When amorphous 93.6SiO2·6.4Li2O is calculated with r²SCAN (remark: a learned potential made the glass), the static k value is 4.541.
When a-(HfO2)0.54(TiO2)0.46 is calculated with r²SCAN (remark: a learned potential made the glass), the static k value is 22.467.